formula  space group  theory  remark  result
BiInAl2S6  C2/c, monoclinic  r2SCAN  -  computed volume deformation potential of the minimum direct band gap -1.77 eV; hydrostatic bulk modulus 67.4 GPa
AgFe(SeO3)2  Pna21, orthorhombic  r2SCAN+U  -  computed volume deformation potential of the minimum direct band gap 1.73 eV; volume scaling exponent of the magnetic moment -0.01; hydrostatic bulk modulus 52.8 GPa
SrIn2As2O7  R32, rhombohedral  r2SCAN  -  computed volume deformation potential of the minimum direct band gap -2.50 eV; hydrostatic bulk modulus 51.4 GPa
CsNa2CuO2  I4/mmm, tetragonal  r2SCAN  -  computed volume deformation potential of the minimum direct band gap -0.20 eV; hydrostatic bulk modulus 41.6 GPa
Ca2SiS4  P21  r2SCAN  -  computed volume deformation potential of the minimum direct band gap 1.50 eV; hydrostatic bulk modulus 43.0 GPa
Cr2SnGeO8  C2/m  r2SCAN+U  -  computed volume deformation potential of the minimum direct band gap -1.10 eV; volume scaling exponent of the magnetic moment 1.41; hydrostatic bulk modulus 214 GPa
HoMoO4Cl  C2/m, monoclinic  r2SCAN  4f levels left out  computed volume deformation potential of the minimum direct band gap -0.91 eV; hydrostatic bulk modulus 81.5 GPa